Computed values

We ran r2SCAN+rVV10 with HSE06 band edges on AlP(100) covered by GaP(100), coincidence cell 2 and found that its valence band discontinuity ΔEv (positive if higher in GaP) is 0.67 eV. In experiments on the interface of AlP with GaP (zincblende), the valence band offset is 0.55 eV (GaP's edge is the higher).
When Mo3VS8 (space group P-6m2) (-1.5% biaxial strain in the (0001) plane) is calculated with MS-B86bl, the DOS within ~0.4 eV of EF is 0.103 states/eV per atom, the spin polarization near the Fermi level is -36.50 % and the largest atomic spin magnetic moment is 0.938 Bohr magnetons.
We ran r2SCAN+U on orthorhombic Ba2FeMoO6 (space group Immm) and found that its mean local plus induced spin moment per Fe atom is 4 Bohr magnetons.
When tetragonal YTaAl (space group P4/nmm) is calculated with BLYP, the DOS within ~0.4 eV of EF is 0.924 states/eV per atom.